| formula | symmetry | system | functional | remark | result |
|---|---|---|---|---|---|
| Zn₂SnSiAs₄ | I4̄ | tin-on-zinc antisite defect, site 2a at 0 0 0, in the growth that favours it most | r²SCAN with HSE06 band edges | - | charge-state +2 formation energy (E_F at the VB maximum) -0.41 eV; charge-state +1 formation energy (E_F at the VB maximum) 0.72 eV; charge-state 0 formation energy (E_F at the VB maximum) 1.96 eV; charge-state -1 formation energy (E_F at the VB maximum) 3.54 eV; charge-state -2 formation energy (E_F at the VB maximum) 5.08 eV |
| Ir₂S₃ | Pbcn | bromine-on-sulfur substitution, site 8d at 0.15 0.11 0.39, in the growth that favours it most | r²SCAN with HSE06 band edges | further charges may be stable | charge-state +1 formation energy (E_F at the VB maximum) 1.48 eV; charge-state 0 formation energy (E_F at the VB maximum) 3.15 eV |
| AgGaGeS4 | I-4 | Ga vacancy, in the growth that favours it most | r²SCAN with HSE06 band edges | further charges may be stable | charge-state +1 formation energy (E_F at the VB maximum) 1.36 eV; charge-state -1 formation energy (E_F at the VB maximum) 3.65 eV; charge-state -2 formation energy (E_F at the VB maximum) 5.47 eV; charge-state -3 formation energy (E_F at the VB maximum) 7.48 eV |
| Hg2ZnS3 | Cmc21 | S vacancy, site 8b at 0.16 0.18 0.39, in the growth that favours it most | r²SCAN with HSE06 band edges | - | charge-state +2 formation energy (E_F at the VB maximum) -0.48 eV; charge-state 0 formation energy (E_F at the VB maximum) 1.08 eV; charge-state -1 formation energy (E_F at the VB maximum) 3.13 eV; charge-state -2 formation energy (E_F at the VB maximum) 4.41 eV |